{"formula": "Cu₄S₆SiSn", "sg": "Cm, #8", "xc": "SevenNet-0+D3(BJ) (machine-learned potential)", "lowest optical phonon at the zone centre (negative if imaginary) [cm⁻¹]": 50.01}
{"formula": "Ag₂F₃", "sg": "R3̄c, #167", "xc": "r2SCAN", "states at the Fermi level [per eV per atom]": 0.61}
{"formula": "Al₄GaY", "sg": "Immm, #71", "xc": "r2SCAN", "electrons per atom (filled shells, Y 4d)": 2.6, "band centre from the Fermi level (filled shells, Y 4d) [eV]": -2.46, "electrons per atom (filled shells, Ga 4s)": 1.2, "band centre from the Fermi level (filled shells, Ga 4s) [eV]": -5.62, "electrons per atom (filled shells, Ga 4p)": 1.8, "band centre from the Fermi level (filled shells, Ga 4p) [eV]": -3.88}
{"formula": "(101̄0)-oriented Au₆SiSr surface", "sg": "R3̄m, #166", "case": "9.7-Å-thick slab", "xc": "BEEF-vdW", "work function [eV]": 4.43}